Calculated properties

Compound	Space group	Theory	Lowest optical phonon at the zone centre (negative if imaginary) [cm⁻¹]
CoCuTiW	Pmmm, #47	HISS	122.2